Computed values

| formula | symmetry | functional | result |
|---|---|---|---|
| BaSrMgTeO$_6$ | F$\bar{4}$3m | r²SCAN | unit cell volume 518.8 Å³; number of atoms in the cell 40 |
| chalcopyrite zinc tin nitride | - | PBEsol | unit cell volume (16 atoms) 213.6 Å³; volume per atom 13.35 Å³ |
| PtGe$_3$ | C2/m | r²SCAN | unit cell volume 3126 Å³; number of formula units Z 40 |
| LuOCl (lutetium oxychloride) | P4/nmm | PBE | unit cell volume (6 atoms) 114.8 Å³; volume per atom 19.13 Å³ |
| Ti$_3$BiTe | P4/nmm | r²SCAN | unit cell volume 232.7 Å³; number of atoms in the cell 10; volume per atom 23.27 Å³ |
| BiPaSi$_2$O$_8$ | I$\bar{4}$m2 | r²SCAN | unit cell volume (24 atoms) 306.7 Å³ |
| K2HfZrO6 | Cm | MACE-MPA-0+D3(BJ) (machine-learned potential) | unit cell volume 291.5 Å³; number of formula units Z 2; volume per atom 14.58 Å³ |
| chalcopyrite copper indium diselenide | I$\bar{4}$2d | r²SCAN | unit cell volume 393.2 Å³; number of formula units Z 4 |
| Cu$_2$HgGeS$_3$Te | Cm | PBEsol | unit cell volume 342.4 Å³; number of formula units Z 2; volume per atom 21.40 Å³ |
| AlBN$_2$ | P$\bar{6}$m2 | rVV10 | unit cell volume 50.44 Å³; number of atoms in the cell 4; volume per atom 12.61 Å³ |
| KLaZr$_2$O$_6$ | P4/mmm | r²SCAN+D3(BJ)-ATM | unit cell volume 140.3 Å³; number of formula units Z 1 |
| TiHfGe$_2$Si$_2$ | C2 | r²SCAN | unit cell volume (12 atoms) 190.7 Å³; volume per atom 15.89 Å³ |